{"formula": "CSiSnTa", "sg": "Pmm2", "xc": "PBEsol", "cell volume (4 atoms) [Å³]": 66.14}
{"formula": "Na5Pd3Pb4", "sg": "P-62m", "xc": "r2SCAN", "cell volume [Å³]": 296.5, "number of atoms in the cell": 12}
{"formula": "ordered Ga0.5Al0.5P", "sg": "R3m", "xc": "PET-OMAD-S (machine-learned potential)", "cell volume (hexagonal axes) [Å³]": 243.5, "number of atoms in the cell": 12}
{"formula": "Cu3Li", "sg": "Pm-3m", "xc": "OFR2", "cell volume (Z = 1) [Å³]": 45.65, "volume per atom [Å³]": 11.41}
{"formula": "Te3Ti", "sg": "P21/m", "xc": "vdW-DF-cx", "cell volume (8 atoms) [Å³]": 209.3}
{"formula": "KNiZn3F9", "sg": "P-6c2", "xc": "PBE+U", "cell volume (Z = 2) [Å³]": 499.2}
{"formula": "Au3Cl3Cs3KRb2", "sg": "Cm", "xc": "PBEsol", "cell volume [Å³]": 946.3, "number of formula units Z": 2}
{"formula": "GeTa4", "sg": "R-3m", "xc": "r2SCAN", "cell volume (hexagonal axes, Z = 3) [Å³]": 262.2, "volume per atom [Å³]": 17.48}
{"formula": "Mn4Ni3Cu3Si2", "sg": "P-6m2", "xc": "r2SCAN", "cell volume [Å³]": 148.1, "number of formula units Z": 1}
{"formula": "Cl6ReSn", "sg": "P-31c", "xc": "r²SCAN+rVV10", "cell volume [Å³]": 453.1, "number of atoms in the cell": 16, "volume per atom [Å³]": 28.32}
{"formula": "HgSeTe2Zn2", "sg": "Imm2", "xc": "Stillinger-Weber (force field)", "cell volume (Z = 2) [Å³]": 337.8}
{"formula": "Bi2GeZr6", "sg": "P-62m", "xc": "PET-OMat-S (machine-learned potential)", "cell volume (Z = 1) [Å³]": 206.0, "volume per atom [Å³]": 22.89}
{"formula": "AgAuZnGeSe4", "sg": "I-4", "xc": "MS2", "cell volume [Å³]": 390.4, "number of formula units Z": 2}
{"formula": "BaSrHfTiO6", "sg": "P4/nmm", "xc": "PBEsol", "cell volume [Å³]": 263.6, "number of atoms in the cell": 20}
{"formula": "Al3Ca2Pt4Si", "sg": "P-4m2", "xc": "r2SCAN", "cell volume [Å³]": 181.8, "number of atoms in the cell": 10}
{"formula": "CsRhTe2", "sg": "R-3m", "xc": "PET-MAD-S 1.6 (machine-learned potential)", "cell volume (hexagonal axes) [Å³]": 372.0, "number of atoms in the cell": 12, "volume per atom [Å³]": 31.00}
{"formula": "BiSnTe3", "sg": "R-3", "xc": "rev-vdW-DF2", "cell volume (hexagonal axes, 30 atoms) [Å³]": 1066}
{"formula": "Hg2S3Se3Zn4", "sg": "P3m1", "xc": "PBEsol", "cell volume [Å³]": 273.9, "number of atoms in the cell": 12, "volume per atom [Å³]": 22.82}
{"formula": "Ti2NbMo", "sg": "Imm2", "xc": "r2SCAN", "cell volume [Å³]": 267.4, "number of atoms in the cell": 16}
{"formula": "Ce2RuBiO6", "sg": "P4/mmm", "xc": "SevenNet-0 (machine-learned potential)", "cell volume (10 atoms) [Å³]": 150.6}
{"formula": "Hf5Rh2In4", "sg": "Pbam", "xc": "r2SCAN", "cell volume [Å³]": 441.3, "number of formula units Z": 2}
{"formula": "Cu2GaInO4", "sg": "C2/m", "xc": "MACE-MPA-0 (machine-learned potential)", "cell volume [Å³]": 206.6, "number of atoms in the cell": 16}
{"formula": "HO2V", "sg": "Pna21", "xc": "r²SCAN+rVV10", "cell volume [Å³]": 129.6, "number of formula units Z": 4}
{"formula": "MoN2Nb", "sg": "P321", "xc": "PBE", "cell volume (Z = 3) [Å³]": 136.1}
{"formula": "FeO3Sb", "sg": "P4mm", "xc": "rev-vdW-DF2", "cell volume [Å³]": 63.83, "number of atoms in the cell": 5}
{"formula": "IrZr3", "sg": "Pm-3n", "xc": "r2SCAN", "cell volume [Å³]": 157.9, "number of formula units Z": 2, "volume per atom [Å³]": 19.74}
{"formula": "CdMgPb", "sg": "P4mm", "xc": "r2SCAN", "cell volume (6 atoms) [Å³]": 147.2}
{"formula": "Mg4SSeTe2", "sg": "R3m", "xc": "PET-OMAD-S (machine-learned potential)", "cell volume (hexagonal axes, 24 atoms) [Å³]": 685.5}
{"formula": "Cd3F12PuTl2", "sg": "R-3m", "xc": "r²SCAN+U", "cell volume (hexagonal axes, Z = 3) [Å³]": 1122}
{"formula": "Al2In2NP3", "sg": "Pmm2", "xc": "MS1", "cell volume [Å³]": 160.9, "number of atoms in the cell": 8}
{"formula": "BO3SbSr3", "sg": "P63/mmc", "xc": "r²SCAN+rVV10", "cell volume [Å³]": 333.8, "number of atoms in the cell": 16}
{"formula": "BBe4", "sg": "P4/nmm", "xc": "PBEsol, at 300 K with vibrations, on the crystal relaxed again in that", "cell volume (10 atoms) [Å³]": 79.40}